Computed values

C<sub>8</sub>H<sub>16</sub>O<sub>5</sub>Sn [C2/c, No. 15] by r²SCAN+rVV10 shifted to the HSE06 gap → refractive index for 589 nm light polarised parallel to the b-axis 1.60, 589 nm index of refraction with vibration direction approximately normal to (100) 1.62, n (λ = 589 nm, E at 5° to c) 1.70
Sr<sub>3</sub>Fe<sub>2</sub>IrO<sub>9</sub> [C2/m, No. 12] by r²SCAN+U shifted to the HSE06 gap → real part of the refractive index at 589 nm with the electric field 10° off the a axis 2.14, n (λ = 589 nm, E at 28° to c) 2.12, refractive index for 589 nm light polarised parallel to the b-axis 3.07
Ba<sub>3</sub>WN<sub>4</sub> [Pmn2<sub>1</sub>, No. 31] by r²SCAN shifted to the HSE06 gap → n<sub>a</sub>(589 nm) 2.42, refractive index for 589 nm light polarised parallel to the b-axis 2.44, refractive index n<sub>c</sub> at 589 nm 2.40
C3H6AgClN4 [Pnma] by r²SCAN+rVV10 shifted to the HSE06 gap → n<sub>a</sub>(589 nm) 1.88, refractive index for 589 nm light polarised parallel to the b-axis 1.67, refractive index n<sub>c</sub> at 589 nm 1.88
NaBaBi [P-62m, No. 189] by r²SCAN shifted to the HSE06 gap + SOC → refractive index perpendicular to the c axis at 589 nm 3.95, refractive index n<sub>c</sub> at 589 nm 3.62
Li<sub>2</sub>YBiTe<sub>4</sub> [P2/m, No. 10] by r²SCAN+rVV10 shifted to the HSE06 gap → n<sub>a</sub>(589 nm) 3.98, refractive index at 589 nm normal to the ab plane 4.21, refractive index for 589 nm light polarised parallel to the b-axis 4.34
V2O3F [Amm2] by r²SCAN+U shifted to the HSE06 gap → n<sub>a</sub>(589 nm) 3.68, refractive index for 589 nm light polarised parallel to the b-axis 3.86, refractive index n<sub>c</sub> at 589 nm 3.10
Li<sub>4</sub>Ba<sub>2</sub>SrP<sub>4</sub> [Immm, No. 71] by r²SCAN shifted to the HSE06 gap → n<sub>a</sub>(589 nm) 3.04, refractive index for 589 nm light polarised parallel to the b-axis 3.24, refractive index n<sub>c</sub> at 589 nm 3.02
C<sub>2</sub>H<sub>9</sub>N<sub>4</sub>NaO<sub>3</sub>S [P-1, No. 2] by r²SCAN+rVV10 shifted to the HSE06 gap → real part of the refractive index at 589 nm with the electric field 9° off the a axis 1.54, refractive index at 589 nm normal to the ac plane 1.71, n (λ = 589 nm, E at 15° to c) 1.81
K<sub>4</sub>OSe [P2<sub>1</sub>/c, No. 14] by r²SCAN+rVV10 shifted to the HSE06 gap → refractive index for 589 nm light polarised parallel to the b-axis 1.85, n (λ = 589 nm, E at 38° to c) 1.88, real part of the refractive index at 589 nm with the electric field 37° off the a axis 1.89
RbScF<sub>4</sub> [Cmcm, No. 63] by r²SCAN shifted to the HSE06 gap → n<sub>a</sub>(589 nm) 1.42, refractive index for 589 nm light polarised parallel to the b-axis 1.46, refractive index n<sub>c</sub> at 589 nm 1.42
Tl<sub>2</sub>UO<sub>2</sub>S<sub>2</sub> [C2/m, No. 12] by r²SCAN shifted to the HSE06 gap + SOC → n (λ = 589 nm, E at 57° to c) 2.67, real part of the refractive index at 589 nm with the electric field 27° off the a axis 2.94, refractive index for 589 nm light polarised parallel to the b-axis 3.05
Cs<sub>3</sub>Ca(AsO<sub>4</sub>)<sub>2</sub> [C2/m, No. 12] by r²SCAN shifted to the HSE06 gap → real part of the refractive index at 589 nm with the electric field 43° off the a axis 0.47, refractive index for 589 nm light polarised parallel to the b-axis 1.68, n (λ = 589 nm, E at 35° to c) 1.74
PrPmO<sub>2</sub>(O<sub>2</sub>) [Cm, No. 8] by r²SCAN shifted to the HSE06 gap → n (λ = 589 nm, E at 42° to c) 1.95, refractive index for 589 nm light polarised parallel to the b-axis 1.96, real part of the refractive index at 589 nm with the electric field 35° off the a axis 2.06
Cs<sub>4</sub>KCuO<sub>2</sub>S [P4/mmm, No. 123] by r²SCAN+rVV10 shifted to the HSE06 gap → refractive index perpendicular to the c axis at 589 nm 1.88, refractive index n<sub>c</sub> at 589 nm 1.89
C<sub>9</sub>H<sub>12</sub>ClN [P-1, No. 2] by r²SCAN+rVV10 shifted to the HSE06 gap → refractive index n at 22° from [010] (λ = 589 nm) 1.57, n (λ = 589 nm, E at 7° to c) 1.79, real part of the refractive index at 589 nm with the electric field 46° off the a axis 1.89
CsY<sub>10</sub>C<sub>4</sub>I<sub>18</sub> [P-1, No. 2] by r²SCAN+rVV10 shifted to the HSE06 gap → n (λ = 589 nm, E at 56° to c) 2.39, real part of the refractive index at 589 nm with the electric field 18° off the a axis 2.61, n (λ = 589 nm, E at 37° to c) 2.75
C<sub>3</sub>H<sub>4</sub>N<sub>2</sub>S [Pbca, No. 61] by r²SCAN+rVV10 shifted to the HSE06 gap → n<sub>a</sub>(589 nm) 1.86, refractive index for 589 nm light polarised parallel to the b-axis 1.91, refractive index n<sub>c</sub> at 589 nm 1.95
Ba<sub>8</sub>In<sub>8</sub>O<sub>19</sub> [Cm, No. 8] by r²SCAN shifted to the HSE06 gap → 589 nm index of refraction with vibration direction approximately normal to (100) 2.09, refractive index for 589 nm light polarised parallel to the b-axis 2.15, n (λ = 589 nm, E at 4° to c) 2.18
Mg<sub>14</sub>MnVO<sub>16</sub> [Pmmm, No. 47] by r²SCAN+U shifted to the HSE06 gap → n<sub>a</sub>(589 nm) 1.79, refractive index for 589 nm light polarised parallel to the b-axis 1.77, refractive index n<sub>c</sub> at 589 nm 1.80
RbMgAlS<sub>3</sub> [Cmcm, No. 63] by r²SCAN shifted to the HSE06 gap → n<sub>a</sub>(589 nm) 2.04, refractive index for 589 nm light polarised parallel to the b-axis 2.01, refractive index n<sub>c</sub> at 589 nm 2.07
BaB<sub>2</sub>S<sub>4</sub> [Cccm, No. 66] by r²SCAN shifted to the HSE06 gap → n<sub>a</sub>(589 nm) 2.27, refractive index for 589 nm light polarised parallel to the b-axis 2.15, refractive index n<sub>c</sub> at 589 nm 2.15
K<sub>3</sub>As<sub>2</sub>Br<sub>6</sub>Cl<sub>3</sub> [P-3m1, No. 164] by r²SCAN+rVV10 shifted to the HSE06 gap → refractive index perpendicular to the c axis at 589 nm 2.36, refractive index n<sub>c</sub> at 589 nm 2.33
chromium(III) sulfide [R-3m, No. 166] by r²SCAN+rVV10 shifted to the HSE06 gap → refractive index perpendicular to the c axis at 589 nm 3.61, refractive index n<sub>c</sub> at 589 nm 3.26
PbAc<sub>2</sub>CoO<sub>6</sub> [P2<sub>1</sub>/c, No. 14] by r²SCAN+U shifted to the HSE06 gap → n (λ = 589 nm, E at 19° to c) 2.31, refractive index n at 37° from [010] (λ = 589 nm) 2.31, real part of the refractive index at 589 nm with the electric field 35° off the a axis 2.32
lithium carbide [Immm, No. 71] by r²SCAN shifted to the HSE06 gap → n<sub>a</sub>(589 nm) 1.72, refractive index for 589 nm light polarised parallel to the b-axis 2.10, refractive index n<sub>c</sub> at 589 nm 1.78
In<sub>2</sub>GeS [I-42d, No. 122] by r²SCAN+rVV10 shifted to the HSE06 gap → refractive index perpendicular to the c axis at 589 nm 3.94, refractive index n<sub>c</sub> at 589 nm 4.35
PbCd<sub>3</sub>(CO<sub>3</sub>)<sub>4</sub> [R32, No. 155] by r²SCAN shifted to the HSE06 gap + SOC → refractive index perpendicular to the c axis at 589 nm 1.89, refractive index n<sub>c</sub> at 589 nm 1.69
Cs<sub>2</sub>CaZnF<sub>6</sub> [P-3m1, No. 164] by r²SCAN shifted to the HSE06 gap → refractive index perpendicular to the c axis at 589 nm 1.46, refractive index n<sub>c</sub> at 589 nm 1.48
C42H18F8O4 [P-1] by r²SCAN+rVV10 shifted to the HSE06 gap → real part of the refractive index at 589 nm with the electric field 53° off the a axis 1.24, real part of the refractive index at 589 nm with the electric field 40° off the a axis 2.26, n (λ = 589 nm, E at 41° to c) 2.67
sodium ditungstate [Cmc2<sub>1</sub>, No. 36] by r²SCAN shifted to the HSE06 gap → n<sub>a</sub>(589 nm) 2.17, refractive index for 589 nm light polarised parallel to the b-axis 2.15, refractive index n<sub>c</sub> at 589 nm 2.22
ReSeS [P-1] by r²SCAN+rVV10 shifted to the HSE06 gap → refractive index at 589 nm normal to the ab plane 3.15, refractive index n at 23° from [010] (λ = 589 nm) 4.39, real part of the refractive index at 589 nm with the electric field 6° off the a axis 4.72